{"compound": "Tl2Ga2S3Te", "space_group": "Pm, No. 6", "method": "DFT (r2SCAN)", "cell volume [Å³]": 207.3, "number of formula units Z": 1}
{"compound": "Al4N3P", "space_group": "P-6m2, No. 187", "method": "PET-OMat-S+D3(BJ) (machine-learned potential)", "cell volume (8 atoms) [Å³]": 139.4}
{"compound": "BaLaO2I", "space_group": "I4mm, No. 107", "method": "MACE-MPA-0 (machine-learned potential)", "cell volume (10 atoms) [Å³]": 266.0, "volume per atom [Å³]": 26.60}
{"compound": "SrCaF4", "space_group": "P4/mmm, No. 123", "method": "DFT (r2SCAN)", "cell volume [Å³]": 88.74, "number of formula units Z": 1, "volume per atom [Å³]": 14.79}
{"compound": "CuInSSe", "space_group": "I2_12_12_1, No. 24", "method": "PET-MAD-S 1.6 (machine-learned potential)", "cell volume (Z = 4) [Å³]": 365.0}
{"compound": "YZr2N3", "space_group": "I4/mmm", "method": "AM05", "cell volume (12 atoms) [Å³]": 149.7}
{"compound": "CdPb4Te5", "space_group": "I4/mmm, No. 139", "method": "hybrid DFT (HSE06)", "cell volume (Z = 2) [Å³]": 668.2}
{"compound": "CsNa2SbSe4", "space_group": "I-42m, No. 121", "method": "hybrid DFT (HSE06)", "cell volume (16 atoms) [Å³]": 549.7}
{"compound": "Ti3VC2N2", "space_group": "R-3m, No. 166", "method": "DFT (r2SCAN)", "cell volume (hexagonal axes) [Å³]": 227.8, "number of atoms in the cell": 24}
{"compound": "Co2AlB2", "space_group": "Cmmm, No. 65", "method": "DFT-PBE", "cell volume [Å³]": 90.30, "number of atoms in the cell": 10}
{"compound": "AuS2TaO7", "space_group": "Cmcm, No. 63", "method": "r2SCAN+D3(BJ)", "cell volume [Å³]": 600.5, "number of atoms in the cell": 44}
{"compound": "CGeSi4", "space_group": "Imm2, No. 44", "method": "PET-OMAD-S (machine-learned potential)", "cell volume (12 atoms) [Å³]": 199.5}
{"compound": "Ga5AlAs6", "space_group": "Cm, No. 8", "method": "DFT-PBE", "cell volume [Å³]": 569.4, "number of formula units Z": 2}
{"compound": "YSn2", "space_group": "Cmcm, No. 63", "method": "DFT-PBE", "cell volume [Å³]": 318.7, "number of formula units Z": 4, "volume per atom [Å³]": 26.56}
{"compound": "MnBO4", "space_group": "I-4, No. 82", "method": "DFT-PBE", "cell volume (Z = 2) [Å³]": 151.4, "volume per atom [Å³]": 12.62}
{"compound": "Mg2ZnV2O8", "space_group": "C2/m, No. 12", "method": "DFT (r2SCAN)", "cell volume (Z = 2) [Å³]": 285.5}
{"compound": "BaLa2Co", "space_group": "R3m, No. 160", "method": "DFT-PBEsol", "cell volume (hexagonal axes) [Å³]": 415.3, "number of formula units Z": 3, "volume per atom [Å³]": 34.61}
{"compound": "SrCaHgAs2", "space_group": "Cmc21", "method": "MACE-MPA-0 (machine-learned potential)", "cell volume [Å³]": 543.3, "number of atoms in the cell": 20, "volume per atom [Å³]": 27.16}
{"compound": "SnClI", "space_group": "Pnma, No. 62", "method": "DFT (LDA)", "cell volume [Å³]": 342.9, "number of atoms in the cell": 12, "volume per atom [Å³]": 28.57}
{"compound": "Sc3AsS2Se4", "space_group": "Cm, No. 8", "method": "DFT (LDA)", "cell volume (20 atoms) [Å³]": 425.7}
{"compound": "Zr6SiGeO16", "space_group": "C2, No. 5", "method": "rigid-ion Morse (force field)", "cell volume [Å³]": 535.9, "number of formula units Z": 2}
{"compound": "Lu2GeO5", "space_group": "Pnnm, No. 58", "method": "r2SCANh", "cell volume [Å³]": 513.6, "number of formula units Z": 4}
{"compound": "Lu3RuRhIn4", "space_group": "P-6, No. 174", "method": "DFT (r2SCAN)", "cell volume [Å³]": 191.7, "number of formula units Z": 1}
{"compound": "Na3Mg2In3", "space_group": "P-62m, No. 189", "method": "r2SCAN+rVV10", "cell volume (8 atoms) [Å³]": 202.3}